r²SCAN run on normal spinel Mg2SnO4 (Fd-3m) finished: unit-cell volume = 628.7 Å³, number of formula units Z = 8, volume per atom = 11.23 Å³
GGA-PBEsol run on BaIrSiO6 (P312, #149) (remark: doubtful) finished: unit cell volume (Z = 1) = 124.2 Å³, volume per atom = 13.80 Å³